First-principles data

With r²SCAN+rVV10, we obtain for Au(111) deposited on LuIr<sub>2</sub>(111) a work of separation of 3.76 J/m², a shortest distance across of 2.74 Å and a contact potential of 1.09 eV.

Calculations on NaCl(100) deposited on perovskite CaSnO<sub>3</sub>(010) with r²SCAN+rVV10 yield a work of separation of 1.16 J/m², a shortest distance across of 2.30 Å and an interface dipole of -0.611 eV.